DFT results

crystal	symmetry	method	remark	result
KMn3Fe2O8(OH)3	P63/m, hexagonal	r2SCAN+U	-	net magnetic moment 0.00 μB per formula unit
La4Mg2NiAl3	Immm, orthorhombic	r²SCAN	-	magnetic moment 0.00 μB/formula unit
K4CuP2	R-3m, rhombohedral	r²SCAN	another spin order may be lower	magnetic moment 1.00 μB/formula unit
Ti4CuAu3	P4/nmm, tetragonal	r²SCAN	-	magnetic moment per formula unit 0.00 μB
Fe3NiB2	Fmm2, orthorhombic	PBE	-	net moment 5.88 μB/formula unit
LiBe2InTe4	I-4, tetragonal	r2SCAN+rVV10	-	magnetic moment per formula unit 0.00 μB
NaSbTe2	Fd-3m, cubic	r2SCAN+rVV10	-	net moment per formula unit 0.00 μB
Y2Ge2O7	C2/m, monoclinic	HSE06	-	net moment per formula unit 0.00 μB
ZrSiC2	P3m1	r²SCAN	-	net magnetic moment 0.00 μB/formula unit
Ca2LaFe3O8	R-3m, rhombohedral	r2SCAN+U	-	net moment per formula unit 0.00 μB
YZrF7	P21, monoclinic	r2SCAN0	-	total magnetic moment 0.00 μB/formula unit
Mg4CrS5	Cc, monoclinic	r²SCAN	the magnetic order is undecided	net magnetic moment 4.0 μB per formula unit
scheelite LuVO4	-	HSE06	-	net moment per formula unit 0.00 μB
LaNiSn	P213, cubic	r²SCAN	-	total spin moment 0.00 μB per formula unit
Sr3Al2Te2O12	P-4m2, tetragonal	r²SCAN	-	magnetic moment 0.00 μB/formula unit
WNBr3	Cmc21	r2SCAN+rVV10	-	net magnetic moment 0.00 μB per formula unit
MoO2Br2	Cm, monoclinic	r2SCAN+rVV10	-	magnetic moment 0.00 μB/formula unit
MgGdCu2	Fm-3m, cubic	HSE06	other calculations of this phase find no net moment	total spin moment 7.93 μB/formula unit
BeIn2O4	Pnma, orthorhombic	r²SCAN	-	total magnetic moment per formula unit 0.00 μB
CsBeCl3	Pm-3m	r2SCAN+rVV10	-	magnetic moment 0.00 μB/formula unit
Fe2CuAl2	I4/mmm	r²SCAN	-	net moment per formula unit 4.73 μB
MnNi12Si12	Pmmm	r²SCAN	-	magnetic moment per formula unit 0.00 μB
Fe5MnSi2	P-4m2	AM05	another spin order may be lower	total magnetic moment per formula unit 7.14 μB
Hg3HfCl6	C2/m, monoclinic	HSE06+D3	-	magnetic moment per formula unit 0.00 μB